First-principles data

Sc5IrPt2In2 (P4/mbm, no. 127) was studied in r²SCAN, where its Sc 3d projected DOS at the Fermi level (states/eV per Sc atom) equals 0.75, its Ir 5d projected DOS at the Fermi level (states/eV per Ir atom) equals 0.50, its Pt 5d projected DOS at the Fermi level (states/eV per Pt atom) equals 0.098, its In 5s projected DOS at the Fermi level (states/eV per In atom) equals 0.062 and its In 5p projected DOS at the Fermi level (states/eV per In atom) equals 0.31.